Simulation summary

DFT-r2SCAN run on Cu4ZnIn [F-43m] (remark: metallic, and in good metals electrons carry most of the heat) finished: K/G = 3.98, speed of longitudinal sound waves = 4.37 km/s, v_t = 1.90 km/s, average acoustic velocity = 2.14 km/s, Debye temperature (Θ_D) = 267 K, minimal lattice thermal conductivity (k_min) = 0.79 W/(m·K)